Calculated properties

At the GGA-PBE level, tetragonal diplatinum silicide [#139] shows a unit cell volume of 94.77 Å³, a number of atoms in the cell of 6 and a volume per atom of 15.79 Å³. According to GGA-PBE, TiGe3 [Pm-3n] has a unit cell volume (Z = 2) of 138.8 Å³ and a volume per atom of 17.35 Å³. At the rVV10 level, orthorhombic bromine(V) fluoride [#36] (remark: doubtful: it relaxed to a cell whose proportions differ from the given one's by over 8%) shows a unit cell volume (Z = 4) of 358.6 Å³ and a volume per atom of 14.94 Å³. At the r²SCAN level, MgHg2Zn2Te5 [R3m] shows a unit cell volume (hexagonal axes, 30 atoms) of 968.9 Å³. At the rev-vdW-DF2 level, trigonal Ge2ScGaTe5 [#156] shows a unit cell volume (9 atoms) of 250.7 Å³. According to MACE-MPA-0 (machine-learned potential), monoclinic Hg3CdZn2Te6 [#8] has a unit cell volume of 825.2 Å³, a number of formula units Z of 2 and a volume per atom of 34.38 Å³. According to PET-OMAD-S (machine-learned potential), rhombohedral InCdPSe [#160] has a unit cell volume (hexagonal axes, 12 atoms) of 320.2 Å³. According to SOGGA, tetragonal VCo [#123] has a unit cell volume of 22.36 Å³ and a number of formula units Z of 1. At the r²SCANh level, cubic Mo2MgO4 [#227] shows a unit cell volume (56 atoms) of 653.0 Å³. According to LDA, tetragonal ThHfSi2O8 [#119] has a unit cell volume of 282.3 Å³ and a number of formula units Z of 2. According to r²SCAN+U, rhombohedral NiMg3O4 [#166] has a unit cell volume (hexagonal axes, 24 atoms) of 222.0 Å³. At the MACE-MPA-0 (machine-learned potential) level, orthorhombic Ga4W [#71] (remark: doubtful: it relaxed to a cell whose proportions differ from the given one's by over 8%) shows a unit cell volume (10 atoms) of 170.5 Å³ and a volume per atom of 17.05 Å³. At the MACE-MPA-0+D3(BJ) (machine-learned potential) level, cubic Zn3CdSe4 [#215] shows a unit cell volume of 193.9 Å³, a number of formula units Z of 1 and a volume per atom of 24.23 Å³. According to r²SCAN+D3(BJ), orthorhombic C5BCl2MnO5 [#43] has a unit cell volume of 1861 Å³ and a number of atoms in the cell of 112. According to HSE, monoclinic BiSbTe2O7 [#5] has a unit cell volume (22 atoms) of 379.7 Å³. According to r²SCAN, tetragonal Al3Co2Mo [#123] has a unit cell volume (Z = 1) of 75.16 Å³ and a volume per atom of 12.53 Å³.